First-principles data

At the HSE06 hybrid DFT level, Mg3(BO3)(CO3)(OH) in P-1 shows a unit cell volume (Z = 2) of 239.7 Å³.

According to DFT (PBEsol), Sr2NiGe in R3m has a unit cell volume (hexagonal axes, 12 atoms) of 365.3 Å³.

At the PET-MAD-S 1.6 (machine-learned potential) level, KAgSiF6 in F-43m shows a conventional cell volume (Z = 4) of 553.3 Å³.

At the r2SCAN meta-GGA level, CrNiRhIr in Pmm2 shows a unit-cell volume of 51.60 Å³ and a number of atoms in the cell of 4.

At the DFT (PBEsol) level, WTiSi4 in P4/nmm shows a volume of the conventional unit cell (12 atoms) of 163.3 Å³.

According to PET-MAD-S 1.6+D3(BJ) (machine-learned potential), Li2MgCdAs2 in P-4m2 has a volume of the unit cell of 117.2 Å³ and a number of atoms in the cell of 6.

At the r2SCAN meta-GGA level, PdAu7 in Fm-3m shows a unit cell volume of 549.4 Å³ and a number of formula units Z of 4.

According to DFT-LDA, Pb4SSeTe2 in C2/m has a unit cell volume of 460.1 Å³ and a number of formula units Z of 2.

At the r2SCAN+D3(BJ) level, AlNH2 in P3m1 shows a conventional cell volume of 37.95 Å³, a number of formula units Z of 1 and a volume per atom of 9.489 Å³.

According to HSEsol, TlCdBr3 in Pnma has a unit-cell volume (Z = 4) of 586.6 Å³.

At the HSE06 hybrid DFT level, cubic CaTiO3 shows a volume of the unit cell of 56.86 Å³, a number of formula units Z of 1 and a volume per atom of 11.37 Å³.

At the r2SCAN meta-GGA level, ZrNb2C2 in Immm shows a unit-cell volume (Z = 2) of 141.6 Å³.